Computed values

Rh₆PtSn (space group C2/m); DFT-r2SCAN; field gradient Vzz (Sn): 1.61 ×10²¹ V/m²; field gradient's asymmetry (Sn): 0.81
FeCo3Ga2 (space group P4/mmm), Cu substituting for Fe, 1 in 4; DFT-PBEsol; substitution energy: 0.6 eV
delafossite LaCuO₂ (space group R3̄m), O-site C (C_O); r2SCAN with HSE06 band edges; zero phonon line (hole capture at charge -1): 2.46 eV; relaxation energy (hole capture at charge -1): 0.52 eV; mean phonon energy (hole capture at charge -1): 43 meV; lower bound on the Huang Rhys factor (hole capture at charge -1): 12.0; emission peak if radiative (hole capture at charge -1): 1.94 eV
La₂NiAu₃Al₄ (space group P4̄m2); DFT-r2SCAN; shear modulus: 32.4 GPa; Young's modulus: 88.1 GPa; Poisson ratio: 0.36; density: 8.56 g/cm³; hydrostatic bulk modulus: 104 GPa; universal anisotropy index: 0.38
beta-Ag₃VO₄; DFT-HSE06; calculated band gap: 2.0 eV
Zn2GaO2N (space group Cmc21), at 300 K; DFT-r2SCAN; lattice thermal conductivity within one 100 nm grain (a): 12 W/(m K); lattice thermal conductivity within one 100 nm grain (b): 14 W/(m K); lattice thermal conductivity within one 100 nm grain (c): 16 W/(m K)
YScPd₂Al₄ (space group Amm2); DFT-r2SCAN; unscreened plasma energy of free electrons: 3.83 eV; least unscreened plasma energy over polarisations: 2.93 eV; lowest plasmon: 15.05 eV; plasmonic quality −ε1/ε2 at 633 nm: 0.15; sunlight absorbed by an opaque piece: 43 %; daylight through a 10 nm film: 25 %
cubic Ca(100) with a cubic TaN(100) overlayer; r2SCAN+rVV10; work of separation: 1.39 J/m²; shortest distance across: 2.38 Å; contact potential: 0.25 eV
Zr₂Pt₂AlSb (space group I4̄2d); DFT-r2SCAN (remark: doubtful); mean electron effective mass: 0.90 electron masses
Ca2Pd4SiGeAs2 (space group Amm2); DFT-HSE06; density of states within about 0.2 eV of the Fermi level: 0.318 states/eV per atom
orthorhombic InPO₄(011) with a cubic Cs₂PtCl₆(100) overlayer; r2SCAN+rVV10; work of separation: 0.19 J/m²; shortest distance across: 2.54 Å; interface dipole: -1.12 eV
Ac3AuO6 (space group P2/m); DFT-r2SCAN; shear modulus: 48.6 GPa; Young's modulus: 128 GPa; Poisson ratio: 0.31; density: 9.51 g/cm³; hydrostatic bulk modulus: 110 GPa; universal anisotropy index: 0.83